Compound	Symmetry	Functional	Result
rhombohedral I6 In1 Na2 Sb1	R3	MACE-MPA-0 (machine-learned potential)	unit cell volume (hexagonal axes, 30 atoms) 1292 Å³
PdCl2	Im-3m	DFT-PBE	conventional cell volume 1292 Å³; number of atoms in the cell 36